At the r2SCAN meta-GGA level, ZnGa2STe2Se [No. 1] shows a volume of the conventional unit cell of 187.4 Å³ and a number of formula units Z of 1.
According to LAK, LaCuOSe (lanthanum copper oxyselenide) [No. 129] has a unit cell volume (Z = 2) of 152.2 Å³ and a volume per atom of 19.03 Å³.
According to PBE+D3(BJ), ordered VS1.5Se0.5 [No. 156] has a unit cell volume (6 atoms) of 102.7 Å³ and a volume per atom of 17.11 Å³.
According to PET-OMat-S (machine-learned potential), Bi2MnFeO6 [R3] has a volume of the conventional unit cell (hexagonal axes) of 386.0 Å³ and a number of formula units Z of 3.
According to r2SCAN meta-GGA, HfTiPt9In [I4/mmm] has a unit cell volume of 758.1 Å³ and a number of formula units Z of 4.
At the HISS level, SrCu2Ga [No. 12] shows a conventional cell volume of 170.1 Å³ and a number of atoms in the cell of 8.
At the MACE-MPA-0 (machine-learned potential) level, Ba2Pt6GeAs [No. 166] shows a volume of the unit cell (hexagonal axes, Z = 3) of 666.7 Å³.
At the r2SCAN meta-GGA level, Ba3Al [No. 63] shows a cell volume V (16 atoms) of 818.9 Å³ and a volume per atom of 51.18 Å³.